Computed values

cubic LiNi3O4 [Pm-3m, No. 221] by r2SCAN → shear modulus 107 GPa, Young's modulus 274 GPa
orthorhombic Ni2Pd5Pt5Si6 [Amm2, No. 38] by PBE → shear modulus 57.1 GPa, Young's modulus 156 GPa
tetragonal NaPt6Zn5 [I4/mmm, No. 139] by r2SCAN → shear modulus 59 GPa, Young's modulus 158 GPa
hexagonal LuCuGe [P6_3mc, No. 186], without spin polarization by r2SCAN → shear modulus 69 GPa, Young's modulus 169 GPa
Pd4Sn7Bi [C2/c] by r2SCAN → shear modulus 26 GPa, Young's modulus 70 GPa
LiLu3Mg2Ga3 [Amm2] by r2SCAN → shear modulus 41.9 GPa, Young's modulus 103 GPa
hexagonal GdRhBiH2 [P6_3/mmc, No. 194] by r2SCAN → shear modulus 35 GPa, Young's modulus 93 GPa
orthorhombic CoCrO4 [Cmmm, No. 65] by r2SCAN+U → shear modulus 113 GPa, Young's modulus 294 GPa
triclinic BeAl2VO6 [P-1, No. 2] by r2SCAN+U → shear modulus 112 GPa, Young's modulus 284 GPa
hexagonal WB5 [P-6m2, No. 187] by r2SCAN → shear modulus 230.3 GPa, Young's modulus 546 GPa
orthorhombic Gd3B2N4 [Immm, No. 71] by r2SCAN → shear modulus 101.9 GPa, Young's modulus 254 GPa
monoclinic LaBiSb4 [P2_1/m, No. 11] by r2SCAN → shear modulus 19 GPa, Young's modulus 49 GPa